Computed values

formula & space group & theory & result \\
\hline
Pt$_{2}$NiIn & #123 & PBEsol+DMFT at 600 K with a fixed double counting & spectral weight on magnetic ions normalised to the total at the poorer edge of the DMFT energy gap, assigned 0 if there is no gap or a broad band sets it 0.00 % \\
post-titanite CaGe$_{2}$O$_{5}$(100) slab & - & DFT-r2SCAN & γ$_{surf}$ 1.18 J/m^2 \\